{"compound": "NaCl(110)/LaFeO3(001), coincidence cell 2", "method": "r2SCAN+rVV10 with HSE06 band edges", "valence offset (film less substrate) [eV]": -1.15, "conduction offset (film less substrate) [eV]": 1.88}
{"compound": "Rb2HgO2(001)/CdTe(100)", "method": "r2SCAN+rVV10 with HSE06 band edges", "valence offset (film less substrate) [eV]": -0.348, "conduction offset (film less substrate) [eV]": 1.75}
{"compound": "Fm-3m NaCl(100) on F-43m ZnTe(110), fit 2", "method": "r2SCAN+rVV10 with HSE06 band edges", "valence offset (film less substrate) [eV]": -2.62, "conduction offset (film less substrate) [eV]": 2.03}
{"compound": "cubic ZnS(100)/GaP(100), coincidence cell 2", "method": "hybrid DFT (HSE06)", "valence offset (film less substrate) [eV]": -0.68, "observed": "the interface of ZnS with GaP: valence band offset = 0.83 eV (GaP's edge is the higher)"}
{"compound": "ZnSnP2(100)/AlInAs2(001) [zincblende (100)], coincidence cell 3", "method": "hybrid DFT (HSE06)", "remark": "not checked against measurements", "valence offset (film less substrate) [eV]": -0.08, "conduction offset (film less substrate) [eV]": 0.23}
{"compound": "Cu2SiSe3(010)/GaSb(110)", "method": "r2SCAN+rVV10 with HSE06 band edges", "valence offset (film less substrate) [eV]": -0.519, "conduction offset (film less substrate) [eV]": 0.280}
{"compound": "P-4m2 AlGaAs2(112) [zincblende (110)] on P-4m2 InGaP2(112) [zincblende (110)], fit 2", "method": "r2SCAN+rVV10 with HSE06 band edges", "remark": "not checked against measurements", "valence offset (film less substrate) [eV]": 0.15, "conduction offset (film less substrate) [eV]": 0.11}
{"compound": "CsBr(110)/Xe(110)", "method": "r2SCAN+rVV10 with HSE06 band edges", "valence offset (film less substrate) [eV]": 2.02, "conduction offset (film less substrate) [eV]": 0.613}
{"compound": "Ca2Ga2O5(010)/SiC(110) (F-43m)", "method": "r2SCAN+rVV10 with HSE06 band edges", "valence offset (film less substrate) [eV]": -1.41, "conduction offset (film less substrate) [eV]": 0.37}
{"compound": "TiO2(100) (P4_2/mnm)/AlGaAs2(001) [zincblende (100)]", "method": "r2SCAN+rVV10 with HSE06 band edges", "valence offset (film less substrate) [eV]": -2.60, "conduction offset (film less substrate) [eV]": -0.980}
{"compound": "InAs(111)A/hexagonal CdS(0001)B", "method": "r2SCAN+rVV10 with HSE06 band edges", "valence offset (film less substrate) [eV]": 1.11, "conduction offset (film less substrate) [eV]": -0.789}
{"compound": "BaHfN2(001)/BaMg2Bi2(0001)", "method": "r2SCAN+rVV10 with HSE06 band edges", "valence offset (film less substrate) [eV]": -1.96, "conduction offset (film less substrate) [eV]": -0.386}
{"compound": "GaP(110)/rhombohedral MoS2(0001)", "method": "r2SCAN+rVV10 with HSE06 band edges", "valence offset (film less substrate) [eV]": -0.145, "conduction offset (film less substrate) [eV]": 0.657}
{"compound": "Ga2AsP(100) [zincblende (110)]/AlP(110)", "method": "hybrid DFT (HSE06)", "remark": "not checked against measurements", "valence offset (film less substrate) [eV]": 0.95, "conduction offset (film less substrate) [eV]": 0.46}
{"compound": "P4/nmm SnO(001) on Fd-3m Si(100)", "method": "r2SCAN+rVV10 with HSE06 band edges", "valence offset (film less substrate) [eV]": 0.428, "conduction offset (film less substrate) [eV]": -0.446}
{"compound": "Si3Ge(210) [diamond structure (310)]/AgAlSe2(110)", "method": "r2SCAN+rVV10 with HSE06 band edges", "valence offset (film less substrate) [eV]": 1.15, "conduction offset (film less substrate) [eV]": -0.33}
{"compound": "Te(10-10)/PrOI(001)", "method": "r2SCAN+rVV10 with HSE06 band edges", "remark": "4f levels left out", "valence offset (film less substrate) [eV]": 2.26, "conduction offset (film less substrate) [eV]": -1.65}
{"compound": "CuBr(110)/BeTe(110)", "method": "r2SCAN+rVV10", "remark": "not checked against measurements", "valence offset (film less substrate) [eV]": 0.02, "conduction offset (film less substrate) [eV]": -1.15}
{"compound": "SrCl2(110)/SrN6(011)", "method": "r2SCAN+rVV10 with HSE06 band edges", "valence offset (film less substrate) [eV]": -0.94, "conduction offset (film less substrate) [eV]": 0.79}
{"compound": "K2HgO2(001)/WSe2(0001)", "method": "r2SCAN+rVV10 with HSE06 band edges", "valence offset (film less substrate) [eV]": 0.343, "conduction offset (film less substrate) [eV]": 2.21}
{"compound": "CdSnAs2(101)/AgInSe2(101), coincidence cell 2", "method": "r2SCAN+rVV10 with dielectric-dependent hybrid r2SCAN band edges", "remark": "this method missed its lab check", "valence offset (film less substrate) [eV]": 0.98, "conduction offset (film less substrate) [eV]": 0.12}
{"compound": "ZnO(0001)A/Ba3P4(110)", "method": "r2SCAN+rVV10 with HSE06 band edges", "valence offset (film less substrate) [eV]": -1.99, "conduction offset (film less substrate) [eV]": -0.54}
{"compound": "I-42d CuGaTe2(110) on F-43m AlSb(110)", "method": "hybrid DFT (HSE06)", "valence offset (film less substrate) [eV]": 0.03}
{"compound": "monoclinic HfO2(10-1)/RbSmSe2(10-11)", "method": "r2SCAN+rVV10 with HSE06 band edges", "remark": "4f levels left out", "valence offset (film less substrate) [eV]": -1.78, "conduction offset (film less substrate) [eV]": 1.37}